Calculated properties

- PdHf31O64 (space group Cmm2): r2SCAN magnetization M 0.00 μB per atom
- β-strontium orthosilicate, Li-for-Sr substitution (LiSr), atomic position 4e: 0.31, 0.16, 0.08: r²SCAN with HSE06 band edges (remark: further charges may be stable) acceptor level (0/-1) above Ev 1.46 eV, acceptor level (0/-1) below Ec 4.88 eV